DFT results

In3Se2S2 in Imma was studied in PET-MAD-S 1.6 (machine-learned potential), where its unit-cell volume equals 723.4 Å³ and its number of atoms in the cell equals 28.
Ga₂Pd₅Mg in #69 was studied in r2SCAN, where its unit cell volume (32 atoms) equals 476.0 Å³ and its volume per atom equals 14.87 Å³.
SnBa₄Ge in #11 was studied in r2SCAN, where its volume of the conventional unit cell equals 501.8 Å³ and its number of formula units Z equals 2.
C4H4I2CdN2 in C2/c was studied in rVV10, where its unit cell volume equals 841.0 Å³ and its number of formula units Z equals 4.
BaCl2 in P-3m1 was studied in r2SCAN+D3(BJ), where its volume of the unit cell equals 105.4 Å³ and its number of formula units Z equals 1.
GaScN₂ in #156 was studied in r2SCAN, where its unit cell volume equals 46.80 Å³ and its number of formula units Z equals 1.
Within HSE06, Zn₂SnPbTe₄ in #156 is found to have a unit cell volume of 291.3 Å³, a number of atoms in the cell of 8 and a volume per atom of 36.42 Å³.
Within r2SCAN, ThCoSi in I41md is found to have a volume of the unit cell (12 atoms) of 231.5 Å³.